Computed values

r²SCAN run on MgSrPI (space group P3m1) finished: unit-cell volume (Z = 1) = 123.8 Å³
GFN1-xTB (tight binding) run on Pb2SeTe (space group R-3m) finished: unit-cell volume (hexagonal axes) = 335.8 Å³, number of atoms in the cell = 12
r²SCAN run on Sn3Si (space group P-4m2) finished: unit-cell volume = 124.2 Å³, number of formula units Z = 1, volume per atom = 31.06 Å³
HSE06 run on YLi2NaAs2 (space group P-3m1) finished: unit cell volume (6 atoms) = 114.1 Å³
r²SCAN run on LaCuSi (space group I-4m2) finished: conventional cell volume = 257.1 Å³, number of atoms in the cell = 12, volume per atom = 21.42 Å³
r2SCAN+U run on K2PbCoO4 (space group I-4) finished: unit-cell volume = 270.6 Å³, number of formula units Z = 2, volume per atom = 16.91 Å³
HSE06 run on RuPt2AgAl4 (space group Pmmm) finished: unit cell volume (Z = 1) = 115.2 Å³
r2SCAN+rVV10 run on cesium platinide (space group P63/mmc) finished: cell volume = 217.1 Å³, number of atoms in the cell = 6
PBEsol run on WAu4 (space group I4/m) finished: unit cell volume (Z = 2) = 168.0 Å³
PBEsol run on Ge2Zn2STe3 (space group P4/mmm) finished: unit cell volume (8 atoms) = 181.5 Å³
MACE-MPA-0 (machine-learned potential) run on MnMo (space group R-3m) (remark: not the ground state) finished: volume of the unit cell (hexagonal axes) = 84.87 Å³, number of atoms in the cell = 6
PBEsol run on CoLaPoO6 (space group P312) finished: conventional cell volume (Z = 1) = 121.5 Å³, volume per atom = 13.50 Å³